First-principles data

According to r2SCAN, titanium tin carbide (Ti4Sn2C) (I4/mmm) has an unscreened plasma frequency of 1.96 eV, a root-mean-square Fermi velocity of 2.51 ×10⁵ m/s, a ρ0 × λ of 34.4 ×10⁻¹⁶ Ω m², a plasma frequency along the direction where it is lowest of 1.39 eV, a maximum Drude plasma frequency of 2.19 eV and a ρλ product along the best axis of 28.2 ×10⁻¹⁶ Ω m². According to r2SCAN, TaV2N (C2/m) has an unscreened plasma frequency of 4.05 eV, a root-mean-square Fermi velocity of 3.89 ×10⁵ m/s, a ρ0 × λ of 13.1 ×10⁻¹⁶ Ω m², a plasma frequency along the direction where it is lowest of 3.77 eV, a maximum Drude plasma frequency of 4.28 eV and a ρλ product along the best axis of 11.7 ×10⁻¹⁶ Ω m². According to r2SCAN, platinum boride (Pt3B) (P2221) has an unscreened plasma frequency of 5.61 eV, a root-mean-square Fermi velocity of 5.99 ×10⁵ m/s, a ρ0 × λ of 10.4 ×10⁻¹⁶ Ω m², a plasma frequency along the direction where it is lowest of 3.94 eV, a maximum Drude plasma frequency of 6.65 eV and a ρλ product along the best axis of 7.75 ×10⁻¹⁶ Ω m². According to r2SCAN, intermetallic AmZn5 (P6/mmm) has an unscreened plasma frequency of 4.19 eV, a root-mean-square Fermi velocity of 5.26 ×10⁵ m/s, a ρ0 × λ of 15.8 ×10⁻¹⁶ Ω m², a plasma frequency along the direction where it is lowest of 3.97 eV, a maximum Drude plasma frequency of 4.30 eV and a ρλ product along the best axis of 15.1 ×10⁻¹⁶ Ω m². At the r2SCAN level, intermetallic Ti3Ta4W2 (P-1) shows an unscreened plasma frequency of 3.38 eV, a root-mean-square Fermi velocity of 2.61 ×10⁵ m/s, a ρ0 × λ of 12.5 ×10⁻¹⁶ Ω m², a plasma frequency along the direction where it is lowest of 3.07 eV, a maximum Drude plasma frequency of 3.74 eV and a ρλ product along the best axis of 10.5 ×10⁻¹⁶ Ω m². According to r2SCAN, lead americium oxide (PbAm2O2) (I4/mmm) has an unscreened plasma frequency of 3.71 eV, a root-mean-square Fermi velocity of 4.10 ×10⁵ m/s, a ρ0 × λ of 23.6 ×10⁻¹⁶ Ω m², a plasma frequency along the direction where it is lowest of 0.67 eV, a maximum Drude plasma frequency of 4.52 eV and a ρλ product along the best axis of 16.3 ×10⁻¹⁶ Ω m². At the r2SCAN level, molybdenum manganese carbide (Mo2Mn21C6) (Fm-3m) shows an unscreened plasma frequency of 1.13 eV, a root-mean-square Fermi velocity of 1.14 ×10⁵ m/s, a ρ0 × λ of 48.8 ×10⁻¹⁶ Ω m² and a spin polarization P of the electric current of 47 %. According to r2SCAN, scandium manganese gallium germanide (Sc2Mn12GaGe11) (P-6m2) has an unscreened plasma frequency of 2.31 eV, a root-mean-square Fermi velocity of 3.13 ×10⁵ m/s, a ρ0 × λ of 31.0 ×10⁻¹⁶ Ω m², a plasma frequency along the direction where it is lowest of 1.60 eV, a maximum Drude plasma frequency of 2.59 eV and a ρλ product along the best axis of 24.6 ×10⁻¹⁶ Ω m². According to r2SCAN, iron zinc germanide (Fe4ZnGe) (C2/m) has an unscreened plasma frequency of 5.29 eV, a root-mean-square Fermi velocity of 6.74 ×10⁵ m/s, a ρ0 × λ of 13.1 ×10⁻¹⁶ Ω m², a plasma frequency along the direction where it is lowest of 4.81 eV, a maximum Drude plasma frequency of 5.76 eV and a ρλ product along the best axis of 11.7 ×10⁻¹⁶ Ω m². According to r2SCAN, lanthanum rhodium platinum germanide (La2Rh4PtGe3) (P-4m2) has an unscreened plasma frequency of 3.19 eV, a root-mean-square Fermi velocity of 3.61 ×10⁵ m/s, a ρ0 × λ of 18.4 ×10⁻¹⁶ Ω m², a plasma frequency along the direction where it is lowest of 1.68 eV, a maximum Drude plasma frequency of 3.73 eV and a ρλ product along the best axis of 13.9 ×10⁻¹⁶ Ω m². According to r2SCAN, copper nickel selenide (Cu2NiSe2) (Ibam) has an unscreened plasma frequency of 2.60 eV, a root-mean-square Fermi velocity of 2.39 ×10⁵ m/s, a ρ0 × λ of 19.4 ×10⁻¹⁶ Ω m², a plasma frequency along the direction where it is lowest of 2.37 eV, a maximum Drude plasma frequency of 2.74 eV and a ρλ product along the best axis of 18.5 ×10⁻¹⁶ Ω m². At the r2SCAN level, zirconium cobalt nitride (Zr2CoN) (Cmcm) shows an unscreened plasma frequency of 3.61 eV, a root-mean-square Fermi velocity of 4.24 ×10⁵ m/s, a ρ0 × λ of 17.1 ×10⁻¹⁶ Ω m², a plasma frequency along the direction where it is lowest of 1.63 eV, a maximum Drude plasma frequency of 4.29 eV and a ρλ product along the best axis of 12.3 ×10⁻¹⁶ Ω m². At the r2SCAN level, NbWB3 (Cmcm) shows an unscreened plasma frequency of 5.74 eV, a root-mean-square Fermi velocity of 6.26 ×10⁵ m/s, a ρ0 × λ of 9.97 ×10⁻¹⁶ Ω m², a plasma frequency along the direction where it is lowest of 3.95 eV, a maximum Drude plasma frequency of 6.76 eV and a ρλ product along the best axis of 7.41 ×10⁻¹⁶ Ω m². At the r2SCAN level, scandium cobalt phosphide (Sc3Co6P5) (Pmmn) shows an unscreened plasma frequency of 2.37 eV, a root-mean-square Fermi velocity of 2.40 ×10⁵ m/s, a ρ0 × λ of 22.5 ×10⁻¹⁶ Ω m², a plasma frequency along the direction where it is lowest of 1.79 eV, a maximum Drude plasma frequency of 3.05 eV and a ρλ product along the best axis of 14.3 ×10⁻¹⁶ Ω m². At the r2SCAN+rVV10 level, cobalt platinum telluride (Co2PtTe6) (P-31m) shows an unscreened plasma frequency of 4.34 eV, a root-mean-square Fermi velocity of 6.50 ×10⁵ m/s, a ρ0 × λ of 18.3 ×10⁻¹⁶ Ω m², a plasma frequency along the direction where it is lowest of 3.39 eV, a maximum Drude plasma frequency of 4.74 eV and a ρλ product along the best axis of 15.4 ×10⁻¹⁶ Ω m². At the r2SCAN level, intermetallic ScAg2Ga2 (R-3m) shows an unscreened plasma frequency of 4.93 eV, a root-mean-square Fermi velocity of 7.32 ×10⁵ m/s, a ρ0 × λ of 15.9 ×10⁻¹⁶ Ω m², a plasma frequency along the direction where it is lowest of 4.22 eV, a maximum Drude plasma frequency of 6.11 eV and a ρλ product along the best axis of 10.4 ×10⁻¹⁶ Ω m². At the r2SCAN+rVV10 level, Ba6Pt2NBr3 (C2/m) shows an unscreened plasma frequency of 1.08 eV, a root-mean-square Fermi velocity of 1.86 ×10⁵ m/s, a ρ0 × λ of 83.7 ×10⁻¹⁶ Ω m², a plasma frequency along the direction where it is lowest of 0.98 eV, a maximum Drude plasma frequency of 1.20 eV and a ρλ product along the best axis of 68.5 ×10⁻¹⁶ Ω m². According to r2SCAN, intermetallic Ta2VRh (P4/mmm) has an unscreened plasma frequency of 4.58 eV, a root-mean-square Fermi velocity of 3.96 ×10⁵ m/s, a ρ0 × λ of 10.4 ×10⁻¹⁶ Ω m², a plasma frequency along the direction where it is lowest of 3.66 eV, a maximum Drude plasma frequency of 4.97 eV and a ρλ product along the best axis of 8.80 ×10⁻¹⁶ Ω m². At the r2SCAN level, Cu2ZnAlSe4 (I-42m) shows an unscreened plasma frequency of 2.53 eV, a root-mean-square Fermi velocity of 2.76 ×10⁵ m/s, a ρ0 × λ of 23.6 ×10⁻¹⁶ Ω m², a plasma frequency along the direction where it is lowest of 2.24 eV, a maximum Drude plasma frequency of 2.66 eV and a ρλ product along the best axis of 21.6 ×10⁻¹⁶ Ω m². According to r2SCAN, chromium tin nitride (Cr3SnN) (P-4m2) has an unscreened plasma frequency of 1.82 eV, a root-mean-square Fermi velocity of 1.85 ×10⁵ m/s, a ρ0 × λ of 30.2 ×10⁻¹⁶ Ω m², a plasma frequency along the direction where it is lowest of 1.38 eV, a maximum Drude plasma frequency of 2.01 eV and a ρλ product along the best axis of 26.3 ×10⁻¹⁶ Ω m². According to r2SCAN, Ba2Zn4In3Ge (P-4m2) has an unscreened plasma frequency of 4.40 eV, a root-mean-square Fermi velocity of 6.58 ×10⁵ m/s, a ρ0 × λ of 17.5 ×10⁻¹⁶ Ω m², a plasma frequency along the direction where it is lowest of 2.99 eV, a maximum Drude plasma frequency of 4.96 eV and a ρλ product along the best axis of 13.9 ×10⁻¹⁶ Ω m². According to r2SCAN+rVV10, LaCu2Sb2O4Te2 (I4/mmm) has an unscreened plasma frequency of 2.72 eV, a root-mean-square Fermi velocity of 5.23 ×10⁵ m/s, a ρ0 × λ of 37.4 ×10⁻¹⁶ Ω m², a plasma frequency along the direction where it is lowest of 0.69 eV, a maximum Drude plasma frequency of 3.29 eV and a ρλ product along the best axis of 25.8 ×10⁻¹⁶ Ω m². At the r2SCAN level, lithium cerium zirconium nitride (LiCeZr2N4) (Cmcm) shows an unscreened plasma frequency of 1.04 eV, a root-mean-square Fermi velocity of 1.00 ×10⁵ m/s, a ρ0 × λ of 67.8 ×10⁻¹⁶ Ω m², a plasma frequency along the direction where it is lowest of 0.76 eV, a maximum Drude plasma frequency of 1.36 eV and a ρλ product along the best axis of 51.3 ×10⁻¹⁶ Ω m². According to r2SCAN, Ca2ZrIr4Ge3 (P-4m2) has an unscreened plasma frequency of 3.00 eV, a root-mean-square Fermi velocity of 3.75 ×10⁵ m/s, a ρ0 × λ of 21.5 ×10⁻¹⁶ Ω m², a plasma frequency along the direction where it is lowest of 2.08 eV, a maximum Drude plasma frequency of 3.37 eV and a ρλ product along the best axis of 16.7 ×10⁻¹⁶ Ω m².